DFT results

Task: estimate the DFT-r2SCAN result for Dy3GaS6 (Cmc21) (remark: 4f levels left out).
Answer: switching energy barrier ΔE (upper limit) 280 meV per atom, upper bound on the polar well depth 280 meV per atom, upper limit of the intrinsic coercive field 150 MV/cm and energy difference ΔE (non-polar reference minus polar structure) 280 meV per atom

Task: estimate the r2SCAN+rVV10 result for SnCa2Cs3Cl9 (P-3m1, trigonal).
Answer: electron effective mass in the ab plane 0.72 mₑ and me*[001] 2.9 mₑ